With r2SCAN, calibrated, we obtain for CsBe₂SbF₈ in P3̄, No. 147 a ¹²¹Sb isomer shift of -13.27 mm/s.